Simulation summary

We ran r2SCAN+rVV10 on In2SnTe (space group I-42d) and found that its E_above_hull is 21 meV atom⁻¹, its cohesive energy is 3.02 eV atom⁻¹, its ρ_calc is 5.51 g/cm3 and its heat of formation with spin-orbit effects included is -0.198 eV atom⁻¹.

When Ra2CuCl6 (space group P21/c) is calculated with r2SCAN+rVV10, the E_above_hull is 13 meV atom⁻¹, the cohesive energy is 3.94 eV atom⁻¹, the ρ_calc is 4.65 g/cm3 and the heat of formation with spin-orbit effects included is -2.233 eV atom⁻¹.